compound  space group  functional  result
Ca2Zn3Ge  Pmc2_1  PBEsol  volume of the unit cell (Z = 2) 238.8 Å³; volume per atom 19.90 Å³
CoCu2AuIn2  P-4m2  MACE-MPA-0 (machine-learned potential)  unit cell volume (6 atoms) 101.3 Å³
SrIn2P2  R-3m  LDA  unit-cell volume (hexagonal axes, Z = 3) 373.2 Å³
Cs2SCl4IBr  I4mm  r2SCAN  volume of the unit cell 596.1 Å³; number of atoms in the cell 18
WZrMo2Se8  Pmm2  rev-vdW-DF2  cell volume V (Z = 1) 257.3 Å³
Ta2Cr3Mn  R-3m  HSEsol  conventional cell volume (hexagonal axes) 233.5 Å³; number of atoms in the cell 18; volume per atom 12.97 Å³
gamma-InSe  -  LDA  cell volume V (hexagonal axes) 338.5 Å³; number of formula units Z 6
Ba3IrO6  C2/m  r2SCAN  unit-cell volume 337.4 Å³; number of atoms in the cell 20; volume per atom 16.87 Å³
LuAgO  P4/nmm  AM05  unit-cell volume 101.7 Å³; number of atoms in the cell 6; volume per atom 16.94 Å³
LiMg2P2  I4/mmm  r²SCAN+rVV10  cell volume (Z = 2) 196.5 Å³; volume per atom 19.65 Å³
BeS  P-3m1  rVV10  unit-cell volume 63.55 Å³; number of formula units Z 2
YbSe  Pm-3m  MS0  unit cell volume 45.31 Å³; number of atoms in the cell 2
KLaHfFeO6  F-43m  MACE-MPA-0 (machine-learned potential)  cell volume V (40 atoms) 510.0 Å³; volume per atom 12.75 Å³
CaRuRh2Si2  Imma  r2SCAN  cell volume V 382.3 Å³; number of atoms in the cell 24
Hf4PdPt3Ge4  P-43m  HSE06  conventional cell volume (12 atoms) 229.9 Å³; volume per atom 19.15 Å³
FeNiAl2  P4/mmm  PBEsol  cell volume V 46.18 Å³; number of formula units Z 1; volume per atom 11.55 Å³